DFT results

trigonal Mn$_{2}$HgK$_{3}$Cl$_{9}$ in No. 164 by r2SCAN + spin-orbit coupling => magnetic anisotropy constant -0.0089 MJ/m³, magnetic anisotropy energy -0.011 meV per magnetic atom
V4MnRu5 in P4/mmm by r2SCAN + spin-orbit coupling => magnetic anisotropy constant -0.50 MJ/m³, magnetic anisotropy energy -0.14 meV per magnetic atom, spin magnetisation 0.52 T
Mn6FeIr in P4/mmm by r2SCAN + spin-orbit coupling => magnetic anisotropy constant 3.43 MJ/m³, magnetic anisotropy field 9.1 T, magnetic hardness parameter 2.18, bound on the energy product 180 kJ/m³, spin magnetisation 0.95 T
tetragonal Ru$_{4}$CrSc$_{3}$ in No. 123 by r2SCAN + spin-orbit coupling => magnetic anisotropy constant 0.16 MJ/m³